With SCAN, we obtain for HfCrN2 (space group P-3m1) (remark: another spin order may be lower) a total spin moment per formula unit of 2.37 μB.
Calculations on Y3ZrZn2 (space group P4/mmm, tetragonal) with r2SCAN yield a total spin moment per formula unit of 0.00 μB.
With r2SCAN, we obtain for Cs3MoN3 (space group C2/m) a total spin moment per formula unit of 0.00 μB.
Calculations on Rb2NpI4Cl2 (space group C2/m) with r2SCAN+rVV10 yield a total spin moment per formula unit of 0.00 μB.
Calculations on cesium metaarsenite (space group P-4, tetragonal) with r2SCAN yield a total spin moment per formula unit of 0.00 μB.
Calculations on Ba4In3TcO12 (space group Im-3m, cubic) with r2SCAN yield a total spin moment per formula unit of 0.00 μB.
With PBE, we obtain for Sr2MnFeO6 (space group Fm-3m, cubic) a total spin moment per formula unit of 6.96 μB.
With r2SCAN, we obtain for CaNd3Te4 (space group I4/mmm, tetragonal) (remark: 4f moments left out) a total spin moment per formula unit of 0.00 μB.
With r2SCAN+rVV10, we obtain for Hg6Cd (space group P4/mmm, tetragonal) a total spin moment per formula unit of 0.00 μB.
Calculations on nickel monosilicide (space group P4/nmm, tetragonal) with r2SCAN yield a total spin moment per formula unit of 0.00 μB.
With r2SCAN, we obtain for YAg3 (space group I4/mmm, tetragonal) a total spin moment per formula unit of 0.00 μB.
With r2SCAN, we obtain for ErRu3Si2 (space group Imma, orthorhombic) (remark: 4f moments left out; the magnetic order is undecided) a total spin moment per formula unit of 0.86 μB.
With r2SCAN+U, we obtain for MnVO2F4 (space group P1, triclinic) (remark: the magnetic order is undecided) a total spin moment per formula unit of 4.0 μB.
With PBE, we obtain for tetragonal dimanganese antimonide (space group P4/nmm, tetragonal) a total spin moment per formula unit of 1.34 μB.
With r2SCAN, we obtain for Cu2CdGeO4 (space group P-3m1, trigonal) (remark: another spin order may be lower) a total spin moment per formula unit of 0.67 μB.
With r2SCAN, we obtain for MgZrH4 (space group P4/mmm, tetragonal) a total spin moment per formula unit of 0.00 μB.
Calculations on Ta3MoS8 (space group Pm) with r2SCAN+rVV10 (remark: the magnetic order is undecided) yield a total spin moment per formula unit of 0.79 μB.
Calculations on Rb2Mo3AuAs3 (space group P21/m) with r2SCAN+rVV10 yield a total spin moment per formula unit of 0.00 μB.
Calculations on NaAuTe (space group Pnma, orthorhombic) with r2SCAN+rVV10 yield a total spin moment per formula unit of 0.00 μB.
Calculations on ScZr4B6C2 (space group R-3m, rhombohedral) with r2SCAN yield a total spin moment per formula unit of 0.00 μB.
With r2SCAN+rVV10, we obtain for AgSn2As3 (space group Cc, monoclinic) a total spin moment per formula unit of 0.00 μB.
With WC, we obtain for RuCoPtNi (space group Pmmm, orthorhombic) (remark: another spin order may be lower) a total spin moment per formula unit of 2.42 μB.
With r2SCAN, we obtain for BGGS (space group P1, triclinic) a total spin moment per formula unit of 0.00 μB.
Calculations on La2ScMg (space group Imm2, orthorhombic) with r2SCAN yield a total spin moment per formula unit of 0.00 μB.
With r2SCAN, we obtain for Zn2TeSe (space group R3m, rhombohedral) a total spin moment per formula unit of 0.00 μB.
Calculations on PaBeSi (space group P6_3/mmc, hexagonal) with r2SCAN (remark: the magnetic order is undecided) yield a total spin moment per formula unit of 0.68 μB.
With r2SCAN, we obtain for Gd2Th2UO10 (space group C2/m) a total spin moment per formula unit of 0.00 μB.
With TM, we obtain for Ag2FeSnSe4 (space group Pmn2_1, orthorhombic) (remark: not the ground state) a total spin moment per formula unit of 3.98 μB.
With PBE, we obtain for CoFe (space group C2/m) a total spin moment per formula unit of 4.33 μB.
With r2SCAN, we obtain for ZrRuTe (space group F-43m) a total spin moment per formula unit of 0.00 μB.
Calculations on Rb2Bi2Co2O7 (space group C2/m, monoclinic) with r2SCAN yield a total spin moment per formula unit of 0.00 μB.
Calculations on Cu2CrInO4 (space group C2/m, monoclinic) with mBEEF (remark: not the ground state) yield a total spin moment per formula unit of 0.00 μB.